Computed values

compound & symmetry & system & functional & result \\
\hline
Mg$_{2}$ZnCdO$_{4}$ & C2/m & in the Mg$_{2}$ZnGeO$_{4}$ lattice & r²SCAN & ⟨d$_{NN}$⟩ 2.114 Å; average distance from the Cd site to its 6 nearest neighbors 2.298 Å \\
RbLiHfO$_{3}$ & Cmcm & - & r²SCAN & distance to the convex hull 18 meV/atom; E$_{coh}$ per atom 5.70 eV atom⁻¹; density ρ 6.23 g/cc; formation energy with SOC -2.832 eV atom⁻¹ \\
cubic Cu$_{3}$Au (110) deposited on TiSi$_{2}$ (021) [Cmcm] & - & - & r²SCAN+rVV10 & W$_{sep}$ 3.08 J m⁻²; closest atomic contact across the interface 2.27 Å; contact potential difference (CPD) -0.41 eV \\
MnNi$_{7}$ & Cmmm & - & PET-OMat-S (machine-learned potential) & average volume per atom 11 A^3/atom \\
SrAgF4 & I41/a & - & r²SCAN & average volume per atom 15 A^3/atom \\
CaPtSi & P2$_{1}$3 & - & r²SCAN & EFG V$_{zz}$ (Ca) 0.74 ×10²¹ V/m²; EFG asymmetry (Ca) 0.00; magnitude of the Ca quadrupole coupling constant 0.734 MHz; highest Ca NQR frequency 0.157 MHz; EFG V$_{zz}$ (Si) 4.25 ×10²¹ V/m²; EFG asymmetry (Si) 0.00 \\
BaErCuS$_{3}$ & Cmcm & - & r²SCAN & average Bader volume per Ba atom 25.8 Å³; average Bader volume per Er atom 14.4 Å³; average Bader volume per Cu atom 13.2 Å³; average Bader volume per S atom 27.7 Å³ \\
elemental nitrogen & C2/c & - & rVV10 & average volume per atom 20 A^3/atom \\